Within DFT (r2SCAN), SnSe₂ (C2/c, monoclinic) is found to have a conventional cell volume (Z = 16) of 1586 Å³ and a volume per atom of 33.03 Å³. Within HSE06+D3, BiI₃ (P3̄1m, trigonal) is found to have a conventional cell volume of 322.2 Å³ and a number of formula units Z of 2.